Calculated properties

Compound	Space group	Case	Functional	Calculated band gap [eV]	experiment
TlCu2TaS4	Ama2, #40	-	HSE	2.75	-
Hf3TiC4	Cmmm, #65	-	HSE	0.00	-
LiZn2AlS4	I-42m	-	GGA-PBEsol	2.85	-
C5H4NI	Fdd2, #43	-	HSE	4.61	-
AgZn2AlO4	I-42m, #121	-	r²SCAN	0.77	-
Na4CeIn3S8	R-3m	-	r²SCAN	0.00	-
RbNpWO6	Imma, #74	-	HSE	2.07	-
Ta2CrCu	Fm-3m, #225	-	r²SCAN	0.00	-
TaW3Cu2	Cmmm, #65	-1.5% uniaxial strain along [010]	HISS	0.00	-
Sr2Pt6Si	C2/m, #12	-1.5% uniaxial strain along [100]	HSE	0.00	-
Rb2InBi	Cmcm	on the lattice of Rb2AuBi	r²SCAN	0.00	-
cubic zirconium(IV) nitride	-	-	HSE	1.56	band gap 1.6 eV (cubic Th3P4 type, direct; spectroscopy combined with theory, soft X-ray spectroscopy)
Mg3Ga2Cr12Se24	I-4m2, #119	-	HSE	1.09	-
ZnGa2Te4 (zinc gallium telluride)	P-42m, #111	-	HSE	1.41	ZnGa2Te4 (phase not stated): band gap 1.35 eV (298 K, structure uncertain)
SrAuSi	P-6m2, #187	-	r²SCAN	0.00	-
GaF3 (gallium trifluoride)	R-3c, #167	-	GW (G0W0 from r2SCAN)	10.19	band gap 9.8 eV